First-principles data

Calculations on the (110) surface of scheelite-type KTcO4 (I41/a) (ending in O over O, from the bulk band edges) with r²SCAN yield a CBM depth below vacuum of 4.3 eV.